First-principles data

| compound | symmetry | functional | result |
|---|---|---|---|
| tetragonal intermetallic PtCu2Zn3 | P4/mmm, #123 | r²SCAN+SOC | unit cell volume 78.15 Å³; number of atoms in the cell 6 |
| Hf4AgGa | I422 | hybrid DFT (HSE06) | unit cell volume 244.7 Å³; number of atoms in the cell 12 |
| monoclinic sodium aurate | C2/m, #12 | optB86b-vdW | volume of the conventional unit cell (8 atoms) 107.7 Å³; volume per atom 13.46 Å³ |
| triclinic lithium silver bismuth selenide (Li2AgBiSe3) | P-1, #2 | r²SCAN+rVV10 | unit-cell volume 328.7 Å³; number of atoms in the cell 14; volume per atom 23.48 Å³ |
| Nb3MnB7 | Cmcm | DFT (r2SCAN) | unit cell volume (44 atoms) 401.7 Å³ |
| orthorhombic intermetallic AuTl | Pnma, #62 | DFT-PBEsol | unit cell volume (Z = 4) 182.9 Å³ |
| monoclinic MgCu2SiSTe3 | Cm, #8 | DFT (r2SCAN) | unit cell volume 402.9 Å³; number of atoms in the cell 16 |
| trigonal DyLuO2S | P3m1, #156 | DFT (r2SCAN) | unit cell volume (Z = 1) 79.25 Å³; volume per atom 15.85 Å³ |
| BaPd2Sb2 | I4/mmm | DFT (r2SCAN) | cell volume V (10 atoms) 249.9 Å³; volume per atom 24.99 Å³ |
| monoclinic AgC2O2 | C2/m, #12 | DFT (r2SCAN) | unit cell volume (Z = 4) 267.0 Å³; volume per atom 13.35 Å³ |
| trigonal BaSrZn2SiGe | P3m1, #156 | DFT (r2SCAN) | volume of the unit cell 153.9 Å³; number of formula units Z 1 |
| CsTlPdSe2 | Imm2 | DFT (LDA) | cell volume 277.1 Å³; number of formula units Z 2 |
| orthorhombic intermetallic ZrRuPtZn | Pmmm, #47 | HISS | unit cell volume 61.80 Å³; number of formula units Z 1 |
| orthorhombic intermetallic VMnZn | Ama2, #40 | DFT-PBEsol | cell volume V (24 atoms) 297.8 Å³ |
| Li2BiSbSe4 | P2/m | DFT-PBEsol | conventional cell volume (Z = 1) 183.2 Å³ |
| rhombohedral Mg2Zn3S3Te2 | R3m, #160 | DFT-PBEsol | cell volume (hexagonal axes) 720.8 Å³; number of atoms in the cell 30 |
| hexagonal intermetallic CaLaIn | P6_3/mmc, #194 | DFT (r2SCAN) | unit cell volume (Z = 2) 193.3 Å³; volume per atom 32.21 Å³ |
| rhombohedral ferric sulfide | R-3c, #167 | r²SCAN+rVV10 | unit cell volume (hexagonal axes, Z = 6) 501.9 Å³ |
| CuFeCr4Se8 | F-43m | DFT (r2SCAN) | volume of the unit cell (Z = 4) 1140 Å³; volume per atom 20.36 Å³ |
| tetragonal tin lead oxide (Sn2PbO4) | P4_2/mbc, #135 | MACE-MPA-0 (machine-learned potential) | unit cell volume 523.8 Å³; number of formula units Z 4; volume per atom 18.71 Å³ |
| tetragonal Co9Ge4B2 | I-42m, #121 | DFT (r2SCAN) | unit cell volume 320.7 Å³; number of atoms in the cell 30 |
| TaNiPdAu | F222 | DFT-PBEsol | volume of the unit cell 233.7 Å³; number of atoms in the cell 16 |
| monoclinic mercury indium lead bromide (HgIn2PbBr4) | C2/m, #12 | BEEF-vdW | unit cell volume 620.4 Å³; number of atoms in the cell 16 |
| orthorhombic magnesium nickel zirconium oxide (MgNiZrO4) | Pmma, #51 | r²SCAN+U | volume of the conventional unit cell 802.9 Å³; number of formula units Z 10 |